First-principles data

LiPaO₃ (010) surface (Cmcm, #63) by r²SCAN -> VBM depth below vacuum 5.0 eV
MgZnSnO₄ (001) surface (P4₁22, #91) by r²SCAN -> VBM depth below vacuum 6.3 eV
YMoN₂ (011) surface (P1̄, #2) by r²SCAN -> VBM depth below vacuum 2.4 eV
Cd2InAsS2 (Cmc21), (010) surface by r2SCAN+rVV10 -> VBM depth below vacuum 5.5 eV
Fe₃(PO₄)₂·8H₂O (201̄) surface (C2/m, #12), terminated by 2 H, with 2 O, 2 H, 2 O and P beneath, from the bulk band edges by HSE06 -> VBM depth below vacuum 4.8 eV